{"compound": "Ba3PbTe4", "space_group": "Pmmm", "method": "r²SCAN+rVV10", "ΔE_f [eV/atom]": -1.68}
{"compound": "Ba2MoTcO6", "space_group": "Fm-3m, No. 225", "method": "DFT (r2SCAN)", "ΔE_f [eV/atom]": -2.54}